crystal & symmetry & case & theory & remark & result \\
\hline
ordered Hf0.5Zr0.5SeTe & C2/m & -0.8% biaxial strain in the (100) plane & r²SCAN+D3(BJ) & - & lowest zone-center optical phonon frequency (negative if imaginary) 62.08 cm^-1 \\
CaSn3(P2O7)2 & P21/c & - & DFT (r2SCAN) & - & O 2p orbital occupancy per atom 5.0; normalized first moment of the occupied O 2p projected density of states about the VBM -4.27 eV \\
amorphous InGaZnO4 & - & Vac_O, average over sites & DFT (r2SCAN) & the same calculation in HSE06 failed its lab check; a learned potential made the glass; only 2 of 12 sites gave a value & transition level ε(2-/0) measured from the VBM 2.62 eV \\
ErSi2 & Cmcm & - & DFT (r2SCAN) & - & C11 152 GPa; C12 72.6 GPa; C13 54.9 GPa; C22 107 GPa; C23 57.2 GPa; C33 207 GPa \\
NiGePoO & P4/nmm & - & r²SCAN+rVV10 & - & calculated band gap 0.0 eV \\
C4H2CdN2O2 & C2/c & - & r²SCAN+rVV10 & - & shear modulus G 10.0 GPa; Young's modulus E 27.7 GPa; Poisson coefficient 0.39; crystallographic density D_x 3.25 g/cm^3; inverse volume compressibility 33.1 GPa; A^U 17 \\
ordered ZnGe0.5Si0.5N2 & P21 & - & DFT (r2SCAN) & - & C44 106 GPa; C55 119 GPa; C66 93.1 GPa; C15 -0.9 GPa; C25 -2.9 GPa; C35 -1.1 GPa \\
Ba2PdH2S10O34 & P-1 & - & DFT (r2SCAN) & - & shear modulus G 11.5 GPa; Young's modulus E 30.3 GPa; Poisson coefficient 0.32; crystallographic density D_x 3.05 g/cm^3; inverse volume compressibility 24.7 GPa; A^U 3.2 \\
Y2Sc2Ge2O & I4/mmm & - & DFT (r2SCAN) & - & principal component of the electric field gradient at the germanium site -0.63 ×10²¹ V/m²; germanium electric field gradient (EFG) asymmetry parameter 0.00; magnitude of the Ge quadrupole coupling constant 2.98 MHz; Ge NQR frequency ν_NQR (highest line) 0.497 MHz; principal component of the electric field gradient at the oxygen site 3.06 ×10²¹ V/m²; oxygen electric field gradient (EFG) asymmetry parameter 0.00 \\
K2TaSbO6 & Fm-3m & - & r²SCAN shifted to the HSE06 gap & - & absorption threshold for vertical transitions at α = 10 μm⁻¹ 5.79 eV; coefficient of direct absorption for 589 nm light 0.00 per μm; ideal solar cell efficiency for a 0.5 μm thick absorber with direct absorption only 0.0 % \\
Ti4AuC2 & Cmcm & - & DFT (r2SCAN) & - & C11 345 GPa; C12 138 GPa; C13 105 GPa; C22 311 GPa; C23 129 GPa; C33 319 GPa \\
NaO3At & R3c & - & PBEsol0 & - & highest zone-center phonon frequency of the computed cell 758.5 cm^-1 \\
Ir3V2O10 & P42/mnm & double counting: following, bands: r2scan, kelvin: 600 & r²SCAN+DMFT at 600 K & - & minimum of the magnetic-ion character at the VBM and at the CBM (DMFT, 0 if gapless or if the gap is set by a wide band) 0.00 % \\
BaSr3Ca2 & Cmcm & - & DFT (r2SCAN) & - & electron count per formula unit in the interstitial region 0.23 \\
Mg2TiRh4In & P4/mmm & - & DFT (r2SCAN) & - & volume-normalized absorption cross section of a small nanosphere in water (400–700 nm) 13 μm²/μm³; volume-normalized absorption cross section of a small nanosphere in water (700–1350 nm) 5.2 μm²/μm³ \\
CuSb2Xe4F20 & I-4 & - & r²SCAN+rVV10 & - & rms displacement of Cu along c at 298 K 0.111 Å; r.m.s. amplitude of thermal vibration of Cu transverse to the c-axis at T = 298 K 0.142 Å; rms displacement of Sb along c at 298 K 0.132 Å; r.m.s. amplitude of thermal vibration of Sb transverse to the c-axis at T = 298 K 0.176 Å; rms displacement of Xe along c at 298 K 0.154 Å; r.m.s. amplitude of thermal vibration of Xe transverse to the c-axis at T = 298 K 0.148 Å \\
LaCu6Zn6 & Immm & - & DFT (r2SCAN) & - & principal component of the electric field gradient at the lanthanum site 9.12 ×10²¹ V/m²; lanthanum electric field gradient (EFG) asymmetry parameter 0.05; magnitude of the La quadrupole coupling constant 45.4 MHz; La NQR frequency ν_NQR (highest line) 9.73 MHz \\
La3SnN2 & Pmmn & - & r²SCAN+rVV10 & - & ε″ (interband, 0.5 eV) 9.3; ε″ (interband, 0.75 eV) 7.5; ε″ (interband, 1 eV) 7.1; ε″ (interband, 1.25 eV) 4.8; ε″ (interband, 1.5 eV) 3.6; ε″ (interband, 2 eV) 9.8 \\
HfVSi2O7 & C2 & - & r²SCAN+U & - & C46 19.7 GPa \\
ScHf6N & C2/c & - & DFT (r2SCAN) & - & E_f -0.5 eV/atom \\
AgCu3I4 & P-43m & - & DFT (r2SCAN) & - & bulk modulus 39 GPa \\
Li2CuAs & P63/mmc & conduction electrons & HSE06 with spin–orbit coupling & - & peak thermoelectric power factor per relaxation time at 300 K 1.6 ×10¹⁰ W/(m K² s); peak thermoelectric power factor per relaxation time at 600 K 5.4 ×10¹⁰ W/(m K² s); peak thermoelectric power factor per relaxation time at 900 K 11 ×10¹⁰ W/(m K² s) \\
NbW2B4 & Immm & - & DFT (r2SCAN) & - & avg. Im ε_inter for λ from 800 to 2500 nm 61 \\
MnFe4Co2Ni & I4/mmm & neutral Mn vacancy, 32-atom cell & DFT (r2SCAN) & - & mean radial displacement of the defect's first coordination shell (positive outward) -0.117 Å; maximum host-atom displacement Δr_max 0.118 Å \\